In$_{2}$SeTe [P-3m1, no. 164], 2D form, number of layers: 1 by rev-vdW-DF2 -> cleavage energy 0.2 J/m2
ClSSc [Pmmn, no. 59], 2D form, 3L by SevenNet-0+D3(BJ) (machine-learned potential) -> cleavage energy 0.2 J/m2
Nb3TeCl7 [P-3m1], sheet, 2 layers by r2SCAN+rVV10 -> cleavage energy 0.3 J/m2
HfPt2S2Se4 [C2/m], sheet, 1 layer by rVV10 -> cleavage energy 0.4 J/m2
GeSeTe [C2/m], sheet, 1 layer by rVV10 -> cleavage energy 0.4 J/m2
Mo$_{5}$S$_{7}$SeTe$_{2}$ [Cm, no. 8], 2D form, 2L by SevenNet-l3i5+D3(BJ) (machine-learned potential) -> cleavage energy 0.6 J/m2
InBr3 [C2/m], sheet, 1 layer by PET-OMat-S+D3(BJ) (machine-learned potential) -> cleavage energy 0.2 J/m2
S$_{7}$SeSn$_{3}$Zr [Pm, no. 6], 2D form, 2L by r2SCAN+D3(BJ) -> cleavage energy 0.3 J/m2
rhombohedral chromium trichloride [R-3, no. 148], 2D form, 2L by vdW-DF-C09 -> cleavage energy 0.4 J/m2
lead monoxide [P6$_{3}$mc, no. 186], 2D form, number of layers: 1 by rVV10 -> cleavage energy 0.4 J/m2
BSe [Fmm2], sheet, 2 layers by rVV10 -> cleavage energy 0.4 J/m2
niobium ditelluride [P6$_{3}$/mmc, no. 194], 2D form, 2L by rVV10 -> cleavage energy 0.5 J/m2
aluminum oxide chloride [Pca2$_{1}$, no. 29], 2D form, number of layers: 1 by HSE06+D3 -> cleavage energy 0.1 J/m2
Ge2SSe [P21/c], sheet, 2 layers by r2SCAN+rVV10 -> cleavage energy 0.5 J/m2
GeILa [P-3m1, no. 164], 2D form, number of layers: 1 by r2SCAN+D3(BJ)-ATM+SOC -> cleavage energy 0.2 J/m2
Bi$_{2}$Po$_{2}$S [R-3m, no. 166], 2D form, 2L by HSE06+D3 -> cleavage energy 0.3 J/m2